DFT results

- α-ThC2 [C2/c]: r2SCAN meta-GGA unit cell volume (12 atoms) 188.0 Å³